amorphous Ge10P5Se78Te7 was studied in r2SCAN+rVV10 (remark: a learned potential made the glass; this method failed its lab check; its conductivities tend to be low), where its Allen-Feldman thermal conductivity (600 K) equals 0.128 W/(m K).
trigonal LaAl(PO4)2 in P-3, no. 147 (at 600 K) was studied in r2SCAN, where its frequency below which heat is carried in 100 nm grains (50%) equals 191 cm-1 and its frequency below which heat is carried in 100 nm grains (90%) equals 554 cm-1.
Within r2SCAN+rVV10, amorphous In72Sn22Zn6 oxide (remark: a learned potential made the glass; this method failed its lab check; its conductivities tend to be low) is found to have a Allen-Feldman thermal conductivity (600 K) of 0.879 W/(m K).
Within r2SCAN with HSE06 band edges, a hydrogen interstitial defect in orthorhombic NaRhZrO4 in Imma, no. 74 (in the growth that favours it most) is found to have a formation energy with Fermi level at valence band top (charge +1) of -0.75 eV, a formation energy with Fermi level at valence band top (charge 0) of 1.19 eV and a formation energy with Fermi level at valence band top (charge -1) of 3.23 eV.
Within HSE06+D3, S in Pnnm is found to have a magnetic moment of 0.00 μB/atom.
tetragonal Y2Ni3PdSi4 in P-4m2, no. 115 was studied in r2SCAN, where its permittivity at 633 nm (ε1) equals -1.8 and its permittivity at 633 nm (ε2) equals 13.
Within r2SCAN with HSE06 band edges, largely disordered Sr3Rh/a-ZrO2 (remark: a learned potential made the glass; doubtful) is found to have a hole barrier of 4.426 eV.
Substitutional lithium on the cadmium site in rhombohedral CdAl4As4Se in R3m, no. 160 was studied in DD-RSH-CAM (remark: further charges may be stable), where its transition level above valence band (0/-1) equals 0.45 eV and its transition level below conduction band (0/-1) equals 1.97 eV.
Within r2SCAN+rVV10 with HSE06 band edges, Sb(0001) on a CaF2(110) substrate is found to have an electron barrier of 5.29 eV.
Within r2SCAN, Mg2SnSiN4 in I-42m is found to have a formation energy of -0.86 eV/atom.
monoclinic OsSbTe in P21/c, no. 14 was studied in r2SCAN, where its magnetic moment equals 0.00 μB/atom.
Within r2SCAN with HSE06 band edges, substitutional arsenic on the selenium site in NaCl-type MgSe (in the growth that favours it most) (remark: further charges may be stable) is found to have a formation energy with Fermi level at valence band top (charge +3) of 0.06 eV, a formation energy with Fermi level at valence band top (charge +2) of 0.42 eV, a formation energy with Fermi level at valence band top (charge +1) of 0.72 eV, a formation energy with Fermi level at valence band top (charge 0) of 1.19 eV and a formation energy with Fermi level at valence band top (charge -1) of 2.13 eV.